According to r²SCAN, Pt₇YSb₂ [I4/mmm, no. 139] has a unit-cell volume of 370.6 Å³, a number of formula units Z of 2 and a volume per atom of 18.53 Å³.
According to PBEsol, NiCuAl4 [C2/m] has a unit-cell volume (12 atoms) of 163.9 Å³.